{"compound": "V₂Co₂Zn", "space_group": "No. 127", "method": "r²SCAN", "remark": "The state that began with all its spins parallel has lost its moments, and lies 11 meV per spin above this order in r2SCAN, which is far less than parallel spins do in the model. So its spins don't follow the model, and none of these values can be relied on", "energy width of the spin-wave spectrum [meV]": 205, "spin-wave velocity along the slowest direction [km s⁻¹]": 31}
{"compound": "CuCr4VSe8", "space_group": "F-43m", "method": "r²SCAN", "energy width of the spin-wave spectrum [meV]": 202}
{"compound": "Ba₂InTiS₅", "space_group": "No. 36", "method": "r2SCAN+rVV10", "energy width of the spin-wave spectrum [meV]": 79}